First-principles data

LaMgSn$_{6}$ intermetallic (P4/mmm, #123); r2SCAN; number of 5p electrons per tin atom in filled states: 2.6; occupied Sn 5p band centre relative to E$_{F}$: -2.96 eV
C$_{26}$H$_{16}$N$_{8}$O$_{4}$ (P$\bar{1}$, #2); r²SCAN+rVV10; number of 2p electrons per carbon atom in filled states: 2.5; occupied C 2p band centre relative to the VBM: -5.55 eV; number of 1s electrons per hydrogen atom in filled states: 0.6; occupied H 1s band centre relative to the VBM: -6.76 eV; number of 2p electrons per oxygen atom in filled states: 4.6; occupied O 2p band centre relative to the VBM: -5.50 eV
MgHfZn6 (Amm2); r2SCAN; number of 5d electrons per hafnium atom in filled states: 4.2; occupied Hf 5d band centre relative to E$_{F}$: -2.08 eV; number of 3d electrons per zinc atom in filled states: 10; occupied Zn 3d band centre relative to E$_{F}$: -7.66 eV
Hf$_{2}$Mn$_{2}$Si$_{2}$C (C2/m, #12); r2SCAN; number of 5d electrons per hafnium atom in filled states: 3.1; occupied Hf 5d band centre relative to E$_{F}$: -3.09 eV; number of 3d electrons per manganese atom in filled states: 5.9; occupied Mn 3d band centre relative to E$_{F}$: -2.40 eV; number of 3p electrons per silicon atom in filled states: 3.0; occupied Si 3p band centre relative to E$_{F}$: -3.93 eV
GdAu$_{2}$ intermetallic (I4/mmm, #139); r2SCAN; number of 5d electrons per gadolinium atom in filled states: 2.3; occupied Gd 5d band centre relative to E$_{F}$: -3.10 eV; number of 4f electrons per gadolinium atom in filled states: 7.0; occupied Gd 4f band centre relative to E$_{F}$: -5.60 eV; number of 5d electrons per gold atom in filled states: 9.6; occupied Au 5d band centre relative to E$_{F}$: -4.82 eV
stannite-type copper manganese tin selenide; r2SCAN; number of 3d electrons per copper atom in filled states: 9.8; occupied Cu 3d band centre relative to the VBM: -1.86 eV; number of 3d electrons per manganese atom in filled states: 5.3; occupied Mn 3d band centre relative to the VBM: -3.38 eV; number of 5s electrons per tin atom in filled states: 1.3; occupied Sn 5s band centre relative to the VBM: -8.50 eV
Sc$_{7}$Al intermetallic (Fm$\bar{3}$m, #225); r2SCAN; number of 3d electrons per scandium atom in filled states: 1.8; occupied Sc 3d band centre relative to E$_{F}$: -0.89 eV; number of 3p electrons per aluminum atom in filled states: 2.9; occupied Al 3p band centre relative to E$_{F}$: -1.91 eV
La$_{2}$RhZn$_{16}$ intermetallic (R3m, #160); r2SCAN; number of 5d electrons per lanthanum atom in filled states: 3.2; occupied La 5d band centre relative to E$_{F}$: -2.05 eV; number of 4f electrons per lanthanum atom in filled states: 0.2; occupied La 4f band centre relative to E$_{F}$: -1.58 eV; number of 4d electrons per rhodium atom in filled states: 8.8; occupied Rh 4d band centre relative to E$_{F}$: -2.17 eV